First-principles data

| Formula | Space group | Theory | Result |
|---|---|---|---|
| LaScZr | R3m | r2SCAN meta-GGA | volume of the unit cell (hexagonal axes) 246.5 Å³; number of formula units Z 3 |
| Ba2Sc2CuAgSe6 | Pm | HSE06 hybrid DFT | volume of the unit cell 307.3 Å³; number of formula units Z 1 |
| SrNiO3 | P63mc | DFT (PBE) | volume of the unit cell (Z = 2) 124.9 Å³ |
| ZnIn2SnP4 | I-42m | r2SCAN+rVV10 | volume of the unit cell 382.6 Å³; number of atoms in the cell 16 |